{"compound": "HgPtCl5", "space_group": "C2/c", "method": "r²SCAN+rVV10", "volume of the unit cell (28 atoms) [Å³]": 680.7}
{"compound": "Fe₂HfSn", "space_group": "Fm-3m", "method": "PBE", "volume of the unit cell (Z = 4) [Å³]": 239.5, "volume per atom [Å³]": 14.97}
{"compound": "CS₂", "space_group": "R-3c", "method": "PET-OMAD-S+D3(BJ) (machine-learned potential)", "volume of the unit cell (hexagonal axes) [Å³]": 1672, "number of atoms in the cell": 72}
{"compound": "BiF₅", "space_group": "C2/c", "method": "r²SCAN+rVV10", "volume of the unit cell [Å³]": 341.3, "number of formula units Z": 4}
{"compound": "Zr₂TiTe₆", "space_group": "C2/m", "method": "rVV10", "volume of the unit cell [Å³]": 545.2, "number of formula units Z": 2, "volume per atom [Å³]": 30.29}
{"compound": "Ag2BeGeSe4", "space_group": "I-4", "method": "r²SCAN+rVV10", "volume of the unit cell [Å³]": 362.2, "number of formula units Z": 2, "volume per atom [Å³]": 22.64}
{"compound": "CaFe₂P₂", "space_group": "I4/mmm", "method": "PBEsol", "volume of the unit cell (Z = 2) [Å³]": 138.4, "volume per atom [Å³]": 13.84}
{"compound": "Hf₃Zr₂O₁₀", "space_group": "R-3m", "method": "PBEsol", "volume of the unit cell (hexagonal axes) [Å³]": 479.8, "number of formula units Z": 3}
{"compound": "La2MgCrO6", "space_group": "P21/c", "method": "PBE", "volume of the unit cell (Z = 2) [Å³]": 241.4}
{"compound": "WSSe", "space_group": "Cm", "method": "rev-vdW-DF2", "volume of the unit cell (12 atoms) [Å³]": 232.1}
{"compound": "PtPdAgGa", "space_group": "Cmm2", "method": "HSE06", "volume of the unit cell [Å³]": 123.0, "number of formula units Z": 2}
{"compound": "NiAs-type CuSn", "space_group": "P63/mmc", "method": "r2SCAN", "volume of the unit cell (4 atoms) [Å³]": 74.32}